| Crystal | Space group | Functional | Maximum n-type power factor (direction-averaged, from a model fitted to full matrix elements) [μW/(cm K²)] |
|---|---|---|---|
| LiAgGa2Te4 | I-4 | a model fitted to full electron-phonon transport (PBEsol, on bands fitted to HSE06's, with spin-orbit coupling) | 9.3 |